Formula  Symmetry  Theory  Result
tetragonal Ba<sub>4</sub>SbTe<sub>2</sub>I  #139  vdW-DF-cx  unit-cell volume (Z = 2) 683.9 Å³; volume per atom 42.74 Å³
hexagonal MoSnN<sub>2</sub>Br<sub>2</sub>  #187  GGA-PBE  volume of the conventional unit cell (Z = 1) 132.4 Å³; volume per atom 22.07 Å³
tetragonal rhenium molybdenum oxide ReMoO<sub>6</sub>  #99  SevenNet-0 (machine-learned potential)  volume of the unit cell (8 atoms) 113.4 Å³; volume per atom 14.18 Å³
LiBa2OsO6  Fm-3m  r²SCAN  cell volume V 531.2 Å³; number of atoms in the cell 40; volume per atom 13.28 Å³
monoclinic Ni<sub>16</sub>Y<sub>2</sub>Ca<sub>8</sub>GeSi<sub>3</sub>  #14  r²SCAN  unit-cell volume 928.2 Å³; number of formula units Z 2
orthorhombic tin arsenide SnAs<sub>2</sub>  #55  HSE  unit cell volume (24 atoms) 685.9 Å³
SiO2  C2/c  GGA-PBEsol  cell volume V (24 atoms) 364.1 Å³
rhombohedral Y<sub>2</sub>NiGeO<sub>6</sub>  #148  MS1  cell volume (hexagonal axes, Z = 3) 330.6 Å³